First-principles data

ScAl2In3N6 in Cm by DFT (PBEsol) → cell volume 322.9 Å³, number of formula units Z 2, volume per atom 13.45 Å³
orthorhombic Mo3WNb2 in Cmmm by r2SCAN+SOC → unit cell volume (24 atoms) 392.7 Å³
SiGeCO6 in P2 by MACE-MPA-0+D3(BJ) (machine-learned potential) → volume of the unit cell (9 atoms) 111.0 Å³, volume per atom 12.33 Å³
tetragonal TaCsO3 in P4mm by r2SCAN+rVV10 → unit cell volume (5 atoms) 88.55 Å³, volume per atom 17.71 Å³
monoclinic SnMo2HfS8 in C2/m by DFT (PBE) → unit-cell volume 524.1 Å³, number of formula units Z 2
orthorhombic TaGe2 in Fddd by DFT (PBEsol) → cell volume (Z = 8) 381.9 Å³
tetragonal Sc2Ba3O6 in I4/mmm by optB86b-vdW → unit-cell volume (22 atoms) 365.4 Å³
tetragonal Cu4Ge in P4/nbm by DFT (PBEsol) → cell volume V 131.6 Å³, number of formula units Z 2
rhombohedral Ni6Mg3SiB2 in R-3m by r2SCAN meta-GGA → unit cell volume (hexagonal axes, Z = 3) 419.0 Å³, volume per atom 11.64 Å³
Cu5Si in R32 by PET-OMat-S (machine-learned potential) → cell volume (hexagonal axes, Z = 3) 213.1 Å³
orthorhombic BiSnBa in Cmcm by r2SCAN+rVV10 → volume of the unit cell (Z = 4) 423.0 Å³
triclinic Zr3Se2S4 in P-1 by PBE+D3(BJ) → volume of the unit cell (9 atoms) 203.7 Å³
cubic Ga4Ru4Y3 in I-43m by r2SCAN meta-GGA → unit-cell volume (22 atoms) 429.4 Å³
orthorhombic Nb2SrO4 in Pbcm by HSE06 hybrid DFT → unit cell volume (28 atoms) 370.7 Å³
tetragonal GaLa5Se4 in I4/m by DFT (PBEsol) → volume of the unit cell (20 atoms) 556.6 Å³
tetragonal GaCuOTe in P4/nmm by DFT (PBEsol) → cell volume V (8 atoms) 130.0 Å³